Computed values

BaSr6Ir (C2/c) by r2SCAN (remark: metallic, and in good metals electrons carry most of the heat) → B/G 1.66, longitudinal acoustic velocity 2.49 km s⁻¹, transverse acoustic velocity 1.44 km s⁻¹, average elastic wave velocity v_m 1.59 km s⁻¹, Debye temperature 128 K, minimum lattice contribution to the thermal conductivity 0.22 W m⁻¹ K⁻¹
C8H8Br2O6 (P21/c, monoclinic) by r2SCAN+rVV10 → VB1–VB2 splitting 0.00 eV
AlCaMg (Amm2, orthorhombic) by r2SCAN → heat of formation -0.22 eV/atom
Ba3Ca2N6Si2 (C2/c, monoclinic), at a temperature of 600 K by r2SCAN → frequency at which the normalised accumulated lattice thermal conductivity reaches 50% 48 cm^-1, frequency at which the normalised accumulated lattice thermal conductivity reaches 90% 256 cm^-1
NPtSr4 (C2/c, monoclinic) by r2SCAN → density of states at the Fermi level 0.48 per eV per atom
film of BaWO4(001) on rhombohedral LaAlO3(01-12) by r2SCAN+rVV10 → d_min (film–substrate) 2.00 Å
amorphous La2Hf2O7, Ru on Hf's site by HSE06 (remark: this method missed its lab check; a learned potential made the glass) → trap level σ over sites (vertical transition -2 → -1, energies from E_v) 0.17 eV
TiAl (Pmma) by r2SCAN → reflectance at a wavelength of 450 nm 50 %, reflectance at a wavelength of 550 nm 51 %, reflectance at a wavelength of 633 nm 51 %, reflectance at a wavelength of 650 nm 51 %
Ba9N2Sn3 (P-3m1, trigonal) by r2SCAN (remark: has imaginary modes; may be too low, without LO-TO splitting) → highest lattice vibrational frequency 347 cm^-1
Co2FeSi (Fm-3m), In substituting for Fe, 1 in 8 by r2SCAN (remark: doubtful) → spin polarisation near the Fermi level 32.16 %
BrPoY (Pmmn, orthorhombic) by HSE06 → computed energy gap 1.44 eV
Cd3In2Zn (P4/mmm, tetragonal) by optB88-vdW → computed energy gap 0.00 eV
F8LuSrY (C2/c, monoclinic) by PET-MAD-S 1.6 (machine-learned potential) → transverse wave speed c_T in a polycrystalline solid 2.401 km s⁻¹, Debye temperature from elastic constants 341.8 K
MgMn2O8V2 (Amm2, orthorhombic) by r2SCAN+U → electron DOS mass m_de 3.8 m₀, CB effective density of states at room temperature 1.8e+20 per cm³, energy offset of the next same-spin conduction band 0.05 eV, m_h 15 m₀, hole density-of-states effective mass 13 m₀, effective DOS N_v (T = 300 K) 1.2e+21 per cm³
CaZnOSe (P63mc) by r2SCAN → G-modulus 33.4 GPa, Young's modulus E 86.4 GPa, Poisson coefficient 0.29, ρ_calc 4.45 g/cm^3, bulk modulus (K) 68.0 GPa, universal elastic anisotropy index 0.07
Br3Cu2Se (C2/m, monoclinic) by r2SCAN+rVV10 → EFG tensor eigenvalue V_zz for Se 39.4 ×10²¹ V/m², EFG asymmetry parameter η at the Se site 0.20